Simulation summary

Task: estimate the r²SCAN result for the (10-10) surface of YAlCO in P63mc (ending in half a plane of Al2O2 over YC).
Answer: outward relaxation of surface Al atoms relative to the slab center -0.52 Å and outward relaxation of surface O atoms relative to the slab center -0.12 Å

Task: estimate the r²SCAN result for the (100) surface of LiTbO2 in Pnma (ending in O over Tb).
Answer: outward relaxation of surface O atoms relative to the slab center -0.08 Å

Task: estimate the r²SCAN result for the (100) surface of Ca2GeO4 in Pnma (ending in Ca over 2 O).
Answer: outward relaxation of surface Ca atoms relative to the slab center -0.31 Å

Q: What does r²SCAN give for the (110) surface of EuSn in Cmcm (ending in Eu over Sn)?
A: The outward relaxation of surface Eu atoms relative to the slab center is -0.25 Å.

Task: estimate the r²SCAN result for the (100) surface of TaV4W in F-43m (ending in half a plane of Ta over 2 V).
Answer: outward relaxation of surface Ta atoms relative to the slab center -0.41 Å

Q: What does r²SCAN give for a Ga1 In4 Zn1(101) slab in I422, No. 97 (top layer a half-occupied layer of Ga, then In)?
A: The outward relaxation of surface Ga atoms relative to the slab center is -0.42 Å.

Task: estimate the r²SCAN result for the (10-10) surface of Ti2Sn in P63/mmc (ending in TiSn over 2 Ti).
Answer: outward relaxation of surface Ti atoms relative to the slab center -0.06 Å and outward relaxation of surface Sn atoms relative to the slab center 0.15 Å

Task: estimate the r²SCAN result for a Cu1 S3 Ta1(101) slab in Pnma, No. 62 (top layer Cu, then S).
Answer: outward relaxation of surface Cu atoms relative to the slab center -0.26 Å

Task: estimate the r²SCAN result for an Ag1 Au1 F6 Pd1(110) slab in P4_2nm, No. 102 (top layer F, then 2 F).
Answer: outward relaxation of surface F atoms relative to the slab center 0.04 Å

Task: estimate the r²SCAN+rVV10 result for an Ag2 Hg1 Se2 Sn1 Te2(100) slab in C2, No. 5 (top layer a half-occupied layer of Ag, then Te).
Answer: outward relaxation of surface Ag atoms relative to the slab center -1.32 Å

Task: estimate the r²SCAN+U result for the (001) surface of Co2(TeO3)F2 in Pnma (ending in Te over 2 O (out of O2F2), 2 F (out of O2F2), O and 2 Co).
Answer: outward relaxation of surface Te atoms relative to the slab center -0.23 Å

Task: estimate the r²SCAN+rVV10 result for a Bi6 Si1 Te10(0001) slab in R-3m, No. 166 (top layer Te, then Bi, Te, Bi, Te, Te, Bi, Te and Si).
Answer: outward relaxation of surface Te atoms relative to the slab center 0.02 Å

Q: What does r²SCAN give for a B2 Co2 Mg1(101) slab in I4/mmm, No. 139 (top layer a half-occupied layer of Mg, then Co)?
A: The outward relaxation of surface Mg atoms relative to the slab center is -0.13 Å.

Task: estimate the r²SCAN result for a Hf1 N2 Zr1(10-10) slab in P6_3/mmc, No. 194 (top layer Zr (out of ZrN2), then 2 N (out of ZrN2) and 2 Hf).
Answer: outward relaxation of surface Zr atoms relative to the slab center -0.23 Å

Q: What does r²SCAN give for a Ca4 In2 N1(001) slab in I4_1/amd, No. 141 (top layer In, then Ca)?
A: The outward relaxation of surface In atoms relative to the slab center is -0.32 Å.

Task: estimate the r²SCAN result for a C1 Ca1 Ge1 Ru2(112) slab in Cmcm, No. 63 (top layer Ru, then Ge).
Answer: outward relaxation of surface Ru atoms relative to the slab center -0.12 Å

Q: What does r²SCAN give for an Ag1 Bi3 O6(110) slab in P2/m, No. 10 (top layer O, then O and O)?
A: The outward relaxation of surface O atoms relative to the slab center is -0.34 Å.

Task: estimate the r²SCAN result for a Bi2 O6 Sr1(10-10) slab in P-31m, No. 162 (top layer a half-occupied layer of SrO2, then Bi).
Answer: outward relaxation of surface O atoms relative to the slab center -0.01 Å and outward relaxation of surface Sr atoms relative to the slab center -0.25 Å

Task: estimate the r²SCAN result for a Bi1 Ca1 O3(010) slab in P2_1/c, No. 14 (top layer O, then O and CaO).
Answer: outward relaxation of surface O atoms relative to the slab center -0.54 Å

Task: estimate the r²SCAN result for a defect zinc blende Si3P4(100) slab (top layer a half-occupied layer of Si, then 2 P).
Answer: outward relaxation of surface Si atoms relative to the slab center -0.21 Å

Task: estimate the r²SCAN+rVV10 result for a La5 P4 Se1(001) slab in Immm, No. 71 (top layer a half-occupied layer of LaSe, then P).
Answer: outward relaxation of surface La atoms relative to the slab center -0.28 Å and outward relaxation of surface Se atoms relative to the slab center 0.00 Å

Q: What does r²SCAN give for a Co1 Ga1 U1(10-10) slab in P-62m, No. 189 (top layer a half-occupied layer of Co1 Ga1 U1, then Ga)?
A: The outward relaxation of surface Co atoms relative to the slab center is -0.57 Å, the outward relaxation of surface U atoms relative to the slab center is -0.06 Å and the outward relaxation of surface Ga atoms relative to the slab center is 0.03 Å.

Q: What does r²SCAN give for a B2 C2 Lu1(100) slab in P4/mbm, No. 127 (top layer a half-occupied layer of Lu, then B)?
A: The outward relaxation of surface Lu atoms relative to the slab center is -0.24 Å.

Q: What does r²SCAN give for a Co3 Ga1(001) slab in Pmmn, No. 59 (top layer CoGa, then 2 Co)?
A: The outward relaxation of surface Co atoms relative to the slab center is -0.21 Å and the outward relaxation of surface Ga atoms relative to the slab center is 0.09 Å.